## Ti4Nb2In2C [No. 139]
r2SCAN results
field gradient Vzz (Ti): -8.30 ×10²¹ V/m²
field gradient's asymmetry (Ti): 0.04
quadrupole coupling size (Ti): 49.6 MHz
highest NQR line (Ti): 10.6 MHz
field gradient Vzz (Nb): -16.9 ×10²¹ V/m²
field gradient's asymmetry (Nb): 0.00

## CaTiN2 [Pmmn]
r2SCAN results
gap slope with pressure: -20.2 meV/GPa
calculated gap slope with log volume: 2.43 eV
calculated least direct gap slope with log volume: 2.43 eV
hydrostatic bulk modulus: 121 GPa